Computed values

rev-vdW-DF2 predicts that NbBiPb2O6 in Pmm2 has a cell volume V (10 atoms) of 169.8 Å³.

PET-OMAD-S (machine-learned potential) predicts that NbTiC2 in R-3m has a cell volume V (hexagonal axes, 12 atoms) of 125.5 Å³.

r²SCAN predicts that AlInPAs in R3m has a unit cell volume (hexagonal axes, 12 atoms) of 291.1 Å³.

PET-OMAD-S (machine-learned potential) predicts that Zn4AsPN6 in Cm has a volume of the unit cell of 263.7 Å³ and a number of atoms in the cell of 24.

MS1 predicts that PtPdGe in P63mc has a volume of the unit cell of 93.45 Å³, a number of formula units Z of 2 and a volume per atom of 15.57 Å³.

r²SCAN gives NbW3Ni4Ge4 in Pm a cell volume V (Z = 1) of 163.0 Å³ and a volume per atom of 13.58 Å³.

r²SCAN predicts that Dy2AsO2 in I4/mmm has a unit-cell volume (Z = 2) of 180.5 Å³.

PBEsol predicts that Ti2NbC2N in I4mm has a cell volume of 121.5 Å³, a number of formula units Z of 2 and a volume per atom of 10.13 Å³.

PBEsol predicts that SnHgCu2Se2STe in Cm has a volume of the unit cell (Z = 2) of 391.7 Å³ and a volume per atom of 24.48 Å³.

HSE06 predicts that vanadium oxydifluoride in I4cm has a volume of the conventional unit cell of 216.6 Å³ and a number of formula units Z of 4.

HSE06 predicts that Mn2Ag2ZnO6 in R-3 has a unit cell volume (hexagonal axes) of 385.3 Å³ and a number of atoms in the cell of 33.

SCAN+rVV10 predicts that BiInS3 in Cm has a volume of the conventional unit cell (Z = 2) of 240.4 Å³.

r2SCAN+rVV10 gives Np2Se4S in P42/nmc a unit-cell volume of 314.9 Å³ and a number of atoms in the cell of 14.

revPBE gives Ca2Fe2O5 in Pnma a cell volume (Z = 4) of 465.5 Å³ and a volume per atom of 12.93 Å³.

r²SCAN gives Mg4Rh8Al3Si in Pm-3m a volume of the unit cell of 217.7 Å³ and a number of formula units Z of 1.

r²SCAN gives TiGa2O2 in Cm a volume of the conventional unit cell of 603.2 Å³, a number of atoms in the cell of 40 and a volume per atom of 15.08 Å³.

r²SCAN predicts that Ti12Pt2Au4C9 in R-3m has a unit cell volume (hexagonal axes) of 1009 Å³ and a number of formula units Z of 3.

r²SCAN gives AlRuNiZr in F-43m a cell volume V (Z = 4) of 237.6 Å³.

r²SCAN predicts that Ni2BaP2 in I4/mmm has a unit cell volume of 183.7 Å³, a number of atoms in the cell of 10 and a volume per atom of 18.37 Å³.

PBEsol gives Ga6Sb3Se2S in C2/m a volume of the unit cell of 507.3 Å³ and a number of formula units Z of 2.

MACE-MPA-0 (machine-learned potential) gives ZrHfCu4Te6 in Cm a conventional cell volume (24 atoms) of 615.2 Å³ and a volume per atom of 25.63 Å³.

SevenNet-l3i5+D3(BJ) (machine-learned potential) gives MgZnO2 in R-3m a cell volume (hexagonal axes, 12 atoms) of 115.7 Å³ and a volume per atom of 9.643 Å³.

HISS+SOC predicts that Hf3TaO in Pm-3m has a cell volume (5 atoms) of 87.23 Å³.

vdW-DF-cx gives 3R-WSe2 in R3m a unit cell volume (hexagonal axes, 9 atoms) of 184.0 Å³.

LDA gives InGaSb2 in P3m1 a volume of the conventional unit cell of 122.8 Å³ and a number of formula units Z of 1.

PET-MAD-S 1.6 (machine-learned potential) predicts that Tl2SnCl6 in Fm-3m has a cell volume V (36 atoms) of 1008 Å³ and a volume per atom of 28.01 Å³.

r²SCAN predicts that half-Heusler SnNiTh has a volume of the conventional unit cell of 282.5 Å³, a number of formula units Z of 4 and a volume per atom of 23.54 Å³.

r2SCAN+rVV10 predicts that Mg2Zn3As2Te2 in P-421m has a unit-cell volume of 455.8 Å³ and a number of formula units Z of 2.

PBEsol predicts that PbO2 in Pnma has a unit cell volume of 160.8 Å³ and a number of formula units Z of 4.

r²SCAN gives Li4CaIn8 in I4/mmm a unit-cell volume of 575.1 Å³, a number of formula units Z of 2 and a volume per atom of 22.12 Å³.

r²SCAN predicts that NpSc3Ba4O12 in Im-3m has a unit cell volume of 590.0 Å³, a number of formula units Z of 2 and a volume per atom of 14.75 Å³.

r²SCAN gives vanadium phosphide in P63/mmc a unit cell volume of 109.5 Å³ and a number of formula units Z of 4.